First-principles data

crystal & symmetry & functional & result \\
\hline
cubic RuSi2 & Fm-3m, cubic & r2SCAN meta-GGA & total magnetic moment per formula unit 0.00 μB \\
γ''-Ni3Nb & - & r2SCAN meta-GGA & total magnetic moment 0.00 μB/formula unit \\
rhombohedral Mn3PS8 & R-3m, rhombohedral & r2SCAN+rVV10 & total magnetic moment 0.00 μB per formula unit \\
monoclinic CuGe2O5 & P2_1/m, monoclinic & r2SCAN+U+rVV10 & magnetic moment 0.00 μB per formula unit \\